r2SCAN+rVV10 gives ScMnAl [P4/nmm, no. 129] a unit cell volume of 111.7 Å³ and a number of atoms in the cell of 6.